Mg3PdAl3SnGe (space group P-6) was studied in HSE06, where its unit cell volume equals 168.8 Å³ and its number of formula units Z equals 1.
Zn2Y2Cu2As3P (space group #8) was studied in r2SCAN, where its unit cell volume (20 atoms) equals 380.4 Å³.
Within PBEsol, ScNi2Si2 (space group #69) is found to have a unit cell volume (20 atoms) of 271.1 Å³ and a volume per atom of 13.56 Å³.
ZrCrAl4 (space group #51) was studied in r2SCAN, where its unit cell volume (12 atoms) equals 201.7 Å³.
MgScNO (space group #51) was studied in SevenNet-0 (machine-learned potential), where its unit cell volume equals 101.0 Å³ and its number of formula units Z equals 2.
Ta2AlC MAX phase was studied in AM05, where its unit cell volume equals 112.5 Å³ and its number of formula units Z equals 2.
acanthite Ag2S was studied in LDA, where its unit cell volume equals 212.3 Å³ and its number of formula units Z equals 4.
Within PET-OMAD-S+D3(BJ) (machine-learned potential), sinoite (Si2N2O) is found to have a unit cell volume (20 atoms) of 235.1 Å³.
Within PET-OMat-S (machine-learned potential), NaCuCl2 (space group P3m1) is found to have a unit cell volume (4 atoms) of 96.21 Å³.
Within PBEsol, Sc2B (space group #227) is found to have a unit cell volume (48 atoms) of 969.3 Å³ and a volume per atom of 20.19 Å³.
LaAl2GaN4 (space group #25) was studied in r2SCAN, where its unit cell volume (Z = 1) equals 102.9 Å³.
Within HSEsol, Sr4BiTe2Br (space group #139) is found to have a unit cell volume (Z = 2) of 578.0 Å³ and a volume per atom of 36.12 Å³.
TiPtAu2 (space group #59) was studied in r2SCAN, where its unit cell volume equals 130.0 Å³, its number of formula units Z equals 2 and its volume per atom equals 16.25 Å³.
VMn3 (space group Pm-3m) was studied in MACE-MPA-0 (machine-learned potential), where its unit cell volume equals 45.94 Å³, its number of formula units Z equals 1 and its volume per atom equals 11.49 Å³.
CoAs2O4 (space group #135) was studied in r2SCAN+U, where its unit cell volume (28 atoms) equals 397.0 Å³.
Within r2SCAN+rVV10, Cs2SnCl4 (space group #139) is found to have a unit cell volume (14 atoms) of 518.1 Å³.
Within PBEsol, NbCoSi (space group #129) is found to have a unit cell volume (Z = 2) of 79.47 Å³.
Within GAM, Pb2SeTe (space group #12) is found to have a unit cell volume (16 atoms) of 568.4 Å³ and a volume per atom of 35.53 Å³.
Ti3Fe2Ge (space group Fd-3m) was studied in PBE, where its unit cell volume (96 atoms) equals 1351 Å³.
Sc3BeC2H2F (space group P63mc) was studied in r2SCAN, where its unit cell volume (18 atoms) equals 188.3 Å³.
CaGe2O5 (space group #61) was studied in r2SCAN, where its unit cell volume equals 693.8 Å³ and its number of atoms in the cell equals 64.
Within r2SCAN+U, K6Co4O11 (space group #12) is found to have a unit cell volume of 740.0 Å³ and a number of atoms in the cell of 42.
Within PET-OMat-S (machine-learned potential), Fe2PtPd9 (space group #123) is found to have a unit cell volume (12 atoms) of 178.6 Å³.
TiSTe (space group #187) was studied in r2SCAN+rVV10, where its unit cell volume (6 atoms) equals 139.2 Å³.